{"formula": "AlN", "case": "W migration by the interstitial mechanism, wurtzite, charge +2, unpaired electrons: 2", "xc": "CCSD(T) embedded in RPA+", "remark": "this method missed its lab check", "migration energy barrier E_m within the (0 0 1) plane [eV]": 2.22}